Calculated properties

We ran PBEsol on SrGaB<sub>2</sub>O<sub>6</sub> (space group R-3) (+1% (0001) biaxial strain) and found that its wavenumber of the lowest-lying optical phonon at the Brillouin zone centre (negative if imaginary) is 123.1 cm^-1.
When the (10-11) surface plane of BaMg<sub>2</sub>Bi<sub>2</sub> (space group P-3m1) (Mg termination above Bi) is calculated with r2SCAN+rVV10, the azimuthally averaged tensile surface stress is 0.2 N/m.
When Ni<sub>7</sub>PtSi<sub>8</sub> (space group P-1) is calculated with r2SCAN, the computed E<sub>g</sub> is 0.00 eV.
When the (211) surface of Y12Ni6Sn (space group Im-3) (ending in Y over half a plane of Y and Ni) is calculated with r2SCAN, the E<sub>surf</sub> is 1.18 J/m^2.
When CaRh<sub>2</sub>O<sub>4</sub> (space group Fd-3m) is calculated with r2SCAN+SOC (remark: The undoped crystal's own electrons and holes change the coefficient by 10 μV/K or more up to 10¹⁸ per cm³ at 900 K, and the second set's often at heavier doping and lower temperature too. Those values hang on the gap, and on giving electrons and holes the same relaxation time. r2SCAN usually makes a gap too narrow. HSE06 gives these bands a gap of 3.12 eV), the intrinsic conductivity normalised by the relaxation time τ at 900 K is 0.0013 ×10¹⁸ per Ω m s.
We ran r2SCAN on TaNiIr (space group C2/m) and found that its small-sphere absorption in water over the 400–700 nm range is 9.5 μm²/μm³ and its small-sphere absorption in water over the 700–1350 nm range is 4.0 μm²/μm³.
When a rhombohedral MoS<sub>2</sub> (0001)/rhombohedral GeTe (11-20) junction is calculated with r2SCAN+rVV10, the work of separation is 0.287 J/m^2, the shortest nearest-neighbour distance across the interface is 3.41 Å and the interface dipole is 0.460 eV.
When Ca<sub>4</sub>TiN<sub>4</sub> (space group P-1) is calculated with r2SCAN, the first moment of the normalized calcium partial phonon density of states is 218 cm^-1, the first moment of the normalized titanium partial phonon density of states is 351 cm^-1 and the first moment of the normalized nitrogen partial phonon density of states is 420 cm^-1.
When RbGeB<sub>3</sub>O<sub>7</sub> (space group Pna2<sub>1</sub>) is calculated with r2SCAN (remark: signs depend on the cell's orientation), the lattice contribution to the linear electro-optic coefficient r<sub>33</sub> is 0.75 pm/V, the lattice contribution to the linear electro-optic coefficient r<sub>23</sub> is -0.62 pm/V, the lattice contribution to the linear electro-optic coefficient r<sub>51</sub> is -0.56 pm/V, the lattice contribution to the linear electro-optic coefficient r<sub>42</sub> is -0.23 pm/V and the lattice contribution to the linear electro-optic coefficient r<sub>13</sub> is -0.32 pm/V.
We ran r2SCAN on lead magnesium tungstate (space group Pnma) and found that its shear elastic modulus is 58.6 GPa, its elastic modulus is 147 GPa, its Poisson ratio (ν) is 0.25, its calculated density is 9.14 g/cm³, its bulk modulus of elasticity is 95.6 GPa and its elastic anisotropy index Aᵁ is 0.29. In the lab, Pb2MgWO6 (C2221) shows a density of 9190 kg/m³, or 9.19 g/cm³.
When LaAlSi (space group I4<sub>1</sub>md) is calculated with PBEsol, the volume is 22.2 A^3/atom.
When antiperovskite Sr<sub>3</sub>SnO (space group Pm-3m) is calculated with r2SCAN+SOC (remark: The undoped crystal's own electrons and holes change the coefficient by 10 μV/K or more up to 10¹⁹ per cm³ at 300 K, up to 10¹⁹ at 600 K and up to 10²⁰ at 900 K, and the second set's often at heavier doping and lower temperature too. Those values hang on the gap, and on giving electrons and holes the same relaxation time. r2SCAN usually makes a gap too narrow. HSE06 gives these bands no gap), the intrinsic conductivity normalised by the relaxation time τ at room temperature is 0.99 ×10¹⁸ per Ω m s, the intrinsic conductivity normalised by the relaxation time τ at 600 K is 2.7 ×10¹⁸ per Ω m s and the intrinsic conductivity normalised by the relaxation time τ at 900 K is 5.0 ×10¹⁸ per Ω m s.